SrCu2S4 (I41/a) | DFT-r2SCAN | conventional cell volume 586.6 Å³ | number of atoms in the cell 28
NaMg4LaSb4 (P2/m) | DFT-PBEsol | conventional cell volume (10 atoms) 285.3 Å³
Sc2Sn3N4 (R-3m) | r2SCAN+rVV10 | conventional cell volume (hexagonal axes, Z = 3) 411.8 Å³ | volume per atom 15.25 Å³
Sn4PbGeSi2 (Cm) | DFT-PBEsol | conventional cell volume (Z = 2) 473.7 Å³ | volume per atom 29.61 Å³
AlGaPSb (Pm) | DFT-PBE | conventional cell volume 202.4 Å³ | number of formula units Z 2
TaVFe (P4/nbm) | r2SCAN+rVV10 | conventional cell volume (Z = 8) 335.6 Å³ | volume per atom 13.98 Å³
Ti2MoRu3Si3 (Amm2) | BLYP | conventional cell volume 271.0 Å³ | number of atoms in the cell 18
CoNiGe4 (R-3m) | DFT-r2SCAN | conventional cell volume (hexagonal axes, Z = 3) 267.1 Å³
GaAl2As3 (P3m1) | DFT-PBEsol | conventional cell volume 137.9 Å³ | number of atoms in the cell 6
PaAsTe (P4/nmm) | DFT-r2SCAN | conventional cell volume (Z = 2) 155.9 Å³
Hf2TiWSi8 (C222) | DFT-PBE | conventional cell volume 359.9 Å³ | number of atoms in the cell 24
Ce15B8N25 (R-3c) | PBE0 | conventional cell volume (hexagonal axes) 3692 Å³ | number of atoms in the cell 288
Hf2CuSi4 (Cmcm) | PET-OMAD-S (machine-learned potential) | conventional cell volume (Z = 4) 427.9 Å³
KHgBr3 (R3c) | DFT-PBE | conventional cell volume (hexagonal axes) 1036 Å³ | number of atoms in the cell 30
W5Te8 (C2/m) | DFT-r2SCAN | conventional cell volume 627.1 Å³ | number of formula units Z 2 | volume per atom 24.12 Å³
chalcopyrite cadmium tin phosphide | DFT-r2SCAN | conventional cell volume 408.3 Å³ | number of formula units Z 4
NaAsTi2O6 (C2/m) | DFT-HSE06 | conventional cell volume 267.9 Å³ | number of atoms in the cell 20
ZrSe3 (P21/m) | vdW-DF-C09 | conventional cell volume (Z = 2) 187.5 Å³
BiClF2 (P-3m1) | DFT-r2SCAN | conventional cell volume 80.24 Å³ | number of atoms in the cell 4
AuCuSn2 (Pnnm) | MACE-MPA-0 (machine-learned potential) | conventional cell volume 173.5 Å³ | number of formula units Z 2
CsNiI3 (P63/mmc) | DFT-PBE | conventional cell volume 394.6 Å³ | number of formula units Z 2
Mn2NiGe (P4/mmm) | DFT-PBEsol | conventional cell volume 46.85 Å³ | number of atoms in the cell 4
Ba(C2H2O4)(C2O4)·2H2O (C2/c) | DFT-r2SCAN | conventional cell volume 866.0 Å³ | number of atoms in the cell 84
FeCoNi4 (Pmm2) | DFT-HSE06 | conventional cell volume (Z = 1) 68.04 Å³